* Co$_{2}$Y$_{2}$Te (space group No. 194): r2SCAN meta-GGA EFG V$_{zz}$ (Y) -4.47 ×10²¹ V/m², EFG asymmetry parameter η at the Y site 0.00, EFG V$_{zz}$ (Co) 2.11 ×10²¹ V/m², EFG asymmetry parameter η at the Co site 0.00, size of the Co NMR quadrupolar coupling C$_{Q}$ 21.4 MHz, highest-frequency Co NQR line 4.58 MHz
* CuSc2B4O10 (space group P21/c): r2SCAN meta-GGA phonon cut-off frequency ν$_{max}$ 1291 cm-1, highest Γ-point LO phonon wavenumber 1274 cm-1, mean phonon frequency 572 cm-1, Debye temperature from the mean phonon frequency 1097 K, maximum phonon gap 0 cm-1, vibrational energy at 0 K 106.4 meV atom⁻¹
* Zn4CuGaAs (space group P4/mmm): HSE06 hybrid DFT (remark: without LO-TO splitting) top zone-centre optical mode 173 cm-1
* YPb$_{2}$SbO$_{6}$ (space group No. 12): HSE06 hybrid DFT high-frequency relative permittivity 4.99, refractive index n 2.23, refractive index anisotropy (Δn) 0.034, normal-incidence reflectance below the band gap 0.146, electronic polarizability 19.6 Å³ per formula unit
* P63/mmc Cr2AlC(0001) on Fm-3m CeO2(111): r2SCAN+rVV10 closest atomic contact across the interface 1.87 Å, interface dipole 0.17 eV
* SnAg$_{2}$Ca$_{3}$ (space group No. 123): HSE06 hybrid DFT bulk elastic modulus 37 GPa
* SnTlF$_{7}$ (space group No. 14): r2SCAN meta-GGA electron DOS effective mass 0.42 m0, CB effective density of states at room temperature 6.8e+18 per cm³, gap to the next-higher conduction band 1.19 eV, DOS effective mass m*$_{DOS}$ (holes) 30 m0, effective DOS N$_{v}$ (T = 300 K) 4e+21 per cm³, VB1–VB2 splitting 0.00 eV
* Ta7Nb5 (space group Cmmm), Zr substituting for Nb (site 3 of 3), 1 in 10: r2SCAN meta-GGA ΔE$_{sub}$ 0.47 eV
* ZrZnMgO$_{4}$ (space group No. 74): r2SCAN meta-GGA averaged Mg self-IFC 172 N/m, averaged Zn self-IFC 134 N/m, averaged Zr self-IFC 381 N/m, averaged O self-IFC 196 N/m
* Ba2MgThSe5 (space group Cmc21): r2SCAN+rVV10 hull distance 20 meV atom⁻¹, cohesive energy (E$_{coh}$) 4.99 eV per atom, theoretical density 5.69 g cm⁻³, formation energy with SOC -2.085 eV per atom
* F-43m BP(110) on Fm-3m HfO2(111): r2SCAN+rVV10 work of separation 1.58 J/m^2, closest atomic contact across the interface 1.44 Å, interface dipole 1.43 eV
* InCuBr$_{4}$ (space group No. 82): PET-OMAD-S+D3(BJ) (machine-learned potential) wavenumber of the lowest-lying optical phonon at the Brillouin zone centre (negative if imaginary) 50.20 cm-1, Tr(κ$_{L}$)/3 at room temperature 0.503 W/m-K, lattice thermal conductivity perpendicular to the c axis at room temperature 0.486 W/m-K, lattice thermal conductivity in the c direction at room temperature 0.538 W/m-K, average κ$_{L}$ at room temperature (isotopically pure) 0.504 W/m-K